| compound | symmetry | theory | result |
|---|---|---|---|
| Nb3Co4Ge2Si2 | Immm | r2SCAN+rVV10 | cell volume 290.3 Å³; number of formula units Z 2 |
| RbLi3BeO3 | Cmmm | DFT-r2SCAN | cell volume (Z = 4) 334.7 Å³ |
| Ag5In | P2/m | DFT-HSE06 | cell volume (6 atoms) 110.4 Å³; volume per atom 18.39 Å³ |
| Li7TaO6 | R3 | r2SCAN+rVV10 | cell volume (hexagonal axes, 42 atoms) 382.6 Å³; volume per atom 9.110 Å³ |
| B6PN5 | P31m | DFT-r2SCAN | cell volume 81.92 Å³; number of atoms in the cell 12 |
| SrLaAuTeSe2 | Cmcm | r2SCAN+rVV10 | cell volume (24 atoms) 703.9 Å³ |
| KMn2Se2O10 | C2/m | PBE+U | cell volume (30 atoms) 462.9 Å³ |
| Au4InSb | C2 | DFT-PBE | cell volume (Z = 2) 261.8 Å³ |
| PaSc2Co2 | Immm | DFT-r2SCAN | cell volume (10 atoms) 181.5 Å³ |
| orthorhombic cesium lead bromide | - | DFT-PBEsol | cell volume (20 atoms) 731.7 Å³; volume per atom 36.59 Å³ |
| thallium tantalum selenide (Tl3TaSe4) | I-43m | PET-OMat-S (machine-learned potential) | cell volume (Z = 2) 526.4 Å³; volume per atom 32.90 Å³ |
| Ti4IrPt | P4/mmm | MACE-MPA-0 (machine-learned potential) | cell volume 93.87 Å³; number of atoms in the cell 6; volume per atom 15.64 Å³ |
| ScGeO | P4/nmm | DFT-r2SCAN | cell volume 93.78 Å³; number of atoms in the cell 6; volume per atom 15.63 Å³ |
| Mo2Ru2CN | Pm | r2SCAN+SOC | cell volume 69.03 Å³; number of formula units Z 1 |
| BaSrSn2Zn2Sb4 | Cm | DFT-PBEsol | cell volume 585.1 Å³; number of formula units Z 2; volume per atom 29.26 Å³ |
| Pb10Mg2Te3Se6S3 | I4/mmm | DFT-r2SCAN | cell volume 1397 Å³; number of formula units Z 2; volume per atom 29.10 Å³ |
| Hf2Pb2N | P-3m1 | DFT-r2SCAN | cell volume (Z = 1) 108.2 Å³ |
| TiGe2O6 | C2 | DFT-PBE | cell volume 283.3 Å³; number of formula units Z 2; volume per atom 15.74 Å³ |
| Pt | Fm-3m | DFT-PBE | cell volume (4 atoms) 62.55 Å³ |
| EuVO4 | I41/amd | vdW-DF2 | cell volume (24 atoms) 361.7 Å³; volume per atom 15.07 Å³ |
| RaMn2Bi2 | I4/mmm | DFT-r2SCAN | cell volume (Z = 2) 311.7 Å³ |
| Ag2S3 | C2/c | DFT-HSE06 | cell volume 522.4 Å³; number of formula units Z 4 |
| Rb2CdPbTe4 | I-42m | DFT-PBEsol | cell volume (Z = 2) 564.3 Å³ |
| CuAuAgZn4 | P2/m | DFT-r2SCAN | cell volume (14 atoms) 217.7 Å³ |
| potassium (K) | Im-3m | DFT-PBE | cell volume 147.4 Å³; number of atoms in the cell 2 |
| C17H14BrMnN2O4S | P-1 | r2SCAN+rVV10 | cell volume 874.4 Å³; number of formula units Z 2 |
| WMoO6 | P3 | DFT-r2SCAN | cell volume 358.8 Å³; number of formula units Z 3; volume per atom 14.95 Å³ |
| La2NiSnO6 | P2_1/c | r2SCAN+U | cell volume 259.0 Å³; number of formula units Z 2 |
| MnCo2Ge2 | P-3m1 | DFT-r2SCAN | cell volume (5 atoms) 66.80 Å³ |
| L21 NbRu2Al | - | DFT-PBE | cell volume 236.3 Å³; number of atoms in the cell 16 |
| Sr2FeO2F2 | I4/mmm | PET-OMat-S (machine-learned potential) | cell volume 215.0 Å³; number of formula units Z 2 |
| BiAsSTe2 | R3m | PBE+D3(BJ) | cell volume (hexagonal axes) 410.3 Å³; number of atoms in the cell 15 |